1. SrSn$_{3}$ (R$\bar{3}$m), element: Sn: r2SCAN mean screening shift of the Sn 3d5/2 core level 0.19 eV